r²SCAN run on CuS3ScSn in Cmcm finished: hull distance = 55 meV/atom, energy of cohesion = 4.44 eV atom⁻¹, crystallographic density Dx = 4.60 g/cc, ΔHf (incl. SOC) = -1.098 eV atom⁻¹
r²SCAN run on HfO2 in Pmn21 finished: hull distance = 41 meV/atom, energy of cohesion = 7.78 eV atom⁻¹, crystallographic density Dx = 10.45 g/cc, ΔHf (incl. SOC) = -3.755 eV atom⁻¹; vs expt.: HfO2 (phase not stated): cohesive energy 7.815 eV per atom (heats of formation), density 10.108 g/cm³ (X-ray diffraction), formation enthalpy -1110 kJ/mol
r2SCAN+rVV10 run on Na3Pm2HoSe6 in C2/m (remark: 4f levels left out) finished: hull distance = 3 meV/atom, crystallographic density Dx = 5.33 g/cc
r2SCAN+rVV10 run on AgPS4 in P-1 finished: hull distance = 89 meV/atom, energy of cohesion = 3.28 eV atom⁻¹, crystallographic density Dx = 2.90 g/cc
r2SCAN+rVV10 run on AsF2Rb5S4 in Amm2 finished: hull distance = 79 meV/atom, energy of cohesion = 3.38 eV atom⁻¹, crystallographic density Dx = 3.00 g/cc
r2SCAN+rVV10 run on Cl6In2LiY in P2_1/c finished: hull distance = 20 meV/atom, energy of cohesion = 3.82 eV atom⁻¹, crystallographic density Dx = 3.43 g/cc
r²SCAN run on AuRhS2 in R-3m finished: hull distance = 0.0 meV/atom, energy of cohesion = 4.20 eV atom⁻¹, crystallographic density Dx = 7.96 g/cc, ΔHf (incl. SOC) = -0.497 eV atom⁻¹
r2SCAN+rVV10 run on Cl6HgIrRb in P312 finished: hull distance = 29 meV/atom, energy of cohesion = 3.03 eV atom⁻¹, crystallographic density Dx = 4.33 g/cc, ΔHf (incl. SOC) = -1.133 eV atom⁻¹
r²SCAN run on Ba2CdO6Pu in P2_1/c finished: hull distance = 0.0 meV/atom, energy of cohesion = 5.25 eV atom⁻¹, crystallographic density Dx = 7.64 g/cc, ΔHf (incl. SOC) = -2.758 eV atom⁻¹
r2SCAN+U run on ordered Sr1.5Ca0.5MnO4 in P4mm finished: hull distance = 14 meV/atom, crystallographic density Dx = 5.13 g/cc
r2SCAN+rVV10 run on Br6KLiSb in P312 finished: hull distance = 48 meV/atom, energy of cohesion = 2.68 eV atom⁻¹, crystallographic density Dx = 3.66 g/cc, ΔHf (incl. SOC) = -1.099 eV atom⁻¹
r2SCAN+rVV10 run on C11H11N3O4 in P-1 finished: hull distance = 226 meV/atom, energy of cohesion = 5.00 eV atom⁻¹, crystallographic density Dx = 1.65 g/cc
r2SCAN+U run on CoNiO3 in P-1 finished: hull distance = 65 meV/atom, crystallographic density Dx = 6.02 g/cc
r²SCAN run on GaH6Li2Tc in Cm finished: hull distance = 38 meV/atom, energy of cohesion = 2.88 eV atom⁻¹, crystallographic density Dx = 2.92 g/cc
r²SCAN run on ZrO(SO4) (zirconium oxysulfate) in Pnma finished: hull distance = 4 meV/atom, energy of cohesion = 5.67 eV atom⁻¹, crystallographic density Dx = 2.99 g/cc
r²SCAN run on At2BeO6 in P2_1 finished: hull distance = 82 meV/atom, crystallographic density Dx = 7.06 g/cc, ΔHf (incl. SOC) = -0.714 eV atom⁻¹
r²SCAN run on GeO4Ti in Cmmm finished: hull distance = 15 meV/atom, energy of cohesion = 5.88 eV atom⁻¹, crystallographic density Dx = 5.17 g/cc
r2SCAN+U run on In6MgO12W in P-1 finished: hull distance = 57 meV/atom, crystallographic density Dx = 7.17 g/cc
r²SCAN run on Li2O (lithia) in Fm-3m finished: hull distance = 0.0 meV/atom, energy of cohesion = 3.98 eV atom⁻¹, crystallographic density Dx = 2.08 g/cc; vs expt.: cohesive energy 4.033 eV per atom, density 2.01 g/cm³ (fluorite, X-ray)
r2SCAN+U run on C2Li2NiO6 in P2_1/c finished: hull distance = 55 meV/atom, crystallographic density Dx = 2.91 g/cc
r2SCAN+U run on KMnF3 (potassium manganese trifluoride) in Pnma finished: hull distance = 0.0 meV/atom, crystallographic density Dx = 3.42 g/cc; vs expt.: KMnF3 (cubic perovskite, Pm-3m): density 3.409 g/cm³ (298 K, X-ray density)
r²SCAN run on O8Ra2SrV2 in R3m finished: hull distance = 24 meV/atom, energy of cohesion = 5.90 eV atom⁻¹, crystallographic density Dx = 6.14 g/cc, ΔHf (incl. SOC) = -3.069 eV atom⁻¹
r2SCAN+U run on CuO14S2Sm2Te2 in P-1 (remark: 4f levels left out) finished: hull distance = 0.0 meV/atom, crystallographic density Dx = 5.20 g/cc, non-4f contribution to the total magnetic moment = 0.00 μB per formula unit, ΔHf (incl. SOC) = -2.075 eV atom⁻¹
r2SCAN+rVV10 run on C2H6N6O2 in Cc finished: hull distance = 320 meV/atom, energy of cohesion = 4.19 eV atom⁻¹, crystallographic density Dx = 1.75 g/cc